Computed values

| Crystal | Symmetry | Method | Remark | Result | expt. |
|---|---|---|---|---|---|
| β-NaSn | - | r²SCAN | - | E above hull 8 meV atom⁻¹; atomization energy per atom 2.43 eV atom⁻¹; volumetric mass density 3.96 g/cm^3; formation energy with SOC -0.264 eV atom⁻¹ | formation enthalpy = -12 kcal/mol (298 K) |
| Ba3O5Sc2Se | P4/mmm, #123 | r²SCAN | - | E above hull 0.0 meV atom⁻¹; atomization energy per atom 6.07 eV atom⁻¹; volumetric mass density 5.47 g/cm^3 | - |
| Rb3BiS3 | P213 | r2SCAN+rVV10 | - | E above hull 0.0 meV atom⁻¹; atomization energy per atom 3.18 eV atom⁻¹; volumetric mass density 4.01 g/cm^3; formation energy with SOC -1.105 eV atom⁻¹ | - |
| FK3Se | Pm-3m, #221 | r2SCAN+rVV10 | - | E above hull 0.0 meV atom⁻¹; atomization energy per atom 3.25 eV atom⁻¹; volumetric mass density 2.77 g/cm^3 | - |
| As2Cd2CuO8 | P-1, #2 | r2SCAN+U | - | E above hull 0.0 meV atom⁻¹; volumetric mass density 5.31 g/cm^3 | - |
| F6FrHgNa | P312, #149 | r²SCAN | - | E above hull 22 meV atom⁻¹; volumetric mass density 4.76 g/cm^3; formation energy with SOC -1.950 eV atom⁻¹ | - |
| YBiI6 | C2 | r2SCAN+rVV10 | - | E above hull 4 meV atom⁻¹; atomization energy per atom 3.02 eV atom⁻¹; volumetric mass density 5.12 g/cm^3; formation energy with SOC -1.014 eV atom⁻¹ | - |
| BaF6Nb | R-3m, #166 | r²SCAN | - | E above hull 94 meV atom⁻¹; atomization energy per atom 5.33 eV atom⁻¹; volumetric mass density 2.99 g/cm^3 | - |
| C12H8BrF3N2O3 | P-1, #2 | r2SCAN+rVV10 | - | E above hull 308 meV atom⁻¹; atomization energy per atom 5.02 eV atom⁻¹; volumetric mass density 2.03 g/cm^3 | - |
| CdCl5HgK | C2/c, #15 | r2SCAN+rVV10 | - | E above hull 50 meV atom⁻¹; atomization energy per atom 2.60 eV atom⁻¹; volumetric mass density 3.91 g/cm^3; formation energy with SOC -1.401 eV atom⁻¹ | - |
| FeIrO6Sr | P312, #149 | r2SCAN+U | - | E above hull 46 meV atom⁻¹; volumetric mass density 5.85 g/cm^3; formation energy with SOC -1.590 eV atom⁻¹ | - |
| Ga2Se5Sn2 | Pna2_1, #33 | r2SCAN+rVV10 | - | E above hull 0.0 meV atom⁻¹; atomization energy per atom 3.55 eV atom⁻¹; volumetric mass density 5.36 g/cm^3; formation energy with SOC -0.599 eV atom⁻¹ | - |
| Br4CuKRb | P2_1/m, #11 | r2SCAN+U+rVV10 | - | E above hull 19 meV atom⁻¹; volumetric mass density 3.80 g/cm^3 | - |
| C12H7Cl2NO6 | Pc, #7 | r2SCAN+rVV10 | - | E above hull 274 meV atom⁻¹; atomization energy per atom 5.18 eV atom⁻¹; volumetric mass density 1.82 g/cm^3 | - |
| BaFe2Se4 | I4/m, #87 | r²SCAN | - | E above hull 14 meV atom⁻¹; atomization energy per atom 4.09 eV atom⁻¹; volumetric mass density 5.14 g/cm^3 | - |
| Li2MgPuSe4 | P2/m, #10 | r²SCAN | - | E above hull 24 meV atom⁻¹; atomization energy per atom 3.78 eV atom⁻¹; volumetric mass density 5.62 g/cm^3; formation energy with SOC -1.509 eV atom⁻¹ | - |
| RaS4TlV | P2_1/m, #11 | r2SCAN+rVV10 | - | E above hull 17 meV atom⁻¹; atomization energy per atom 4.34 eV atom⁻¹; volumetric mass density 5.12 g/cm^3; formation energy with SOC -1.281 eV atom⁻¹ | - |
| S8SnV4 | F-43m, #216 | r²SCAN | - | E above hull 12 meV atom⁻¹; atomization energy per atom 4.56 eV atom⁻¹; volumetric mass density 3.86 g/cm^3; formation energy with SOC -1.052 eV atom⁻¹ | - |
| As2IrSi3 | P1, #1 | r²SCAN | - | E above hull 75 meV atom⁻¹; atomization energy per atom 4.78 eV atom⁻¹; volumetric mass density 6.52 g/cm^3; formation energy with SOC -0.294 eV atom⁻¹ | - |
| DyK2S4Tm | P2/m, #10 | r2SCAN+rVV10 | 4f levels left out | E above hull 1 meV atom⁻¹; volumetric mass density 4.47 g/cm^3 | - |
| As2Cs5Na | P6_3/mmc, #194 | r2SCAN+rVV10 | - | E above hull 29 meV atom⁻¹; atomization energy per atom 1.84 eV atom⁻¹; volumetric mass density 3.81 g/cm^3 | - |
| AgBr6PtRb | P312, #149 | r2SCAN+rVV10 | - | E above hull 98 meV atom⁻¹; atomization energy per atom 2.81 eV atom⁻¹; volumetric mass density 4.71 g/cm^3; formation energy with SOC -0.698 eV atom⁻¹ | - |
| silver(I) nitrate phase II | - | r²SCAN | - | E above hull 0.0 meV atom⁻¹; atomization energy per atom 3.54 eV atom⁻¹; volumetric mass density 4.44 g/cm^3 | density = 4.35 g/cm³ (298 K) |
| CuSe3TiTl | P2_1/m, #11 | r²SCAN | - | E above hull 7 meV atom⁻¹; atomization energy per atom 3.91 eV atom⁻¹; volumetric mass density 6.59 g/cm^3; formation energy with SOC -0.841 eV atom⁻¹ | - |
| F6LuTi | Immm, #71 | r2SCAN+U | - | E above hull 42 meV atom⁻¹; volumetric mass density 4.04 g/cm^3 | - |
| Nb6O29Sr14 | P1, #1 | r²SCAN | - | E above hull 56 meV atom⁻¹; atomization energy per atom 6.09 eV atom⁻¹; volumetric mass density 4.86 g/cm^3 | - |
| C6H16In2N2Se5 | C2/c, #15 | r2SCAN+rVV10 | - | E above hull 19 meV atom⁻¹; atomization energy per atom 3.91 eV atom⁻¹; volumetric mass density 3.09 g/cm^3 | - |
| Cl8CsRbTl2 | I-4, #82 | r2SCAN+rVV10 | - | E above hull 35 meV atom⁻¹; atomization energy per atom 2.83 eV atom⁻¹; volumetric mass density 3.77 g/cm^3; formation energy with SOC -1.423 eV atom⁻¹ | - |
| Na2CdMnBr6 | R3 | r2SCAN+U+rVV10 | - | E above hull 41 meV atom⁻¹; volumetric mass density 4.19 g/cm^3 | - |
| GeN3Sr3 | R-3, #148 | r²SCAN | - | E above hull 0.0 meV atom⁻¹; atomization energy per atom 4.18 eV atom⁻¹; volumetric mass density 4.73 g/cm^3 | - |
| LaO9V3 | P2_1/m, #11 | r²SCAN | - | E above hull 15 meV atom⁻¹; atomization energy per atom 6.18 eV atom⁻¹; volumetric mass density 4.19 g/cm^3 | - |
| K2MgSe4Sn | I-42m, #121 | r2SCAN+rVV10 | - | E above hull 0.0 meV atom⁻¹; atomization energy per atom 3.42 eV atom⁻¹; volumetric mass density 4.05 g/cm^3; formation energy with SOC -1.178 eV atom⁻¹ | - |